According to r2SCAN+U with independent particles and r2SCAN+U's gap, where absorption reaches 1 per μm, Fe5 O6 (space group No. 2) (remark: by direct transitions alone, 0.15 eV above the indirect gap) has a photon energy at which absorption reaches 1 per μm of 1.51 eV.

According to r2SCAN with independent particles and HSE06's gap, where absorption reaches 1 per μm, Al4 C2 S1 Se1 (space group No. 82) (remark: 1.52 eV above the gap) has a photon energy at which absorption reaches 1 per μm of 3.81 eV.

According to an independent-particle absorption spectrum (r2SCAN, shifted to HSE06's gap), Cr1 O1 Sc1 Se2 (space group No. 62) (remark: by direct transitions alone, 0.44 eV above the indirect gap) has a photon energy at which absorption reaches 1 per μm of 1.86 eV.

According to r2SCAN with independent particles and HSE06's gap, where absorption reaches 1 per μm, rhombohedral calcium uranate (remark: by direct transitions alone, 0.33 eV above the indirect gap) has a photon energy at which absorption reaches 1 per μm of 4.23 eV.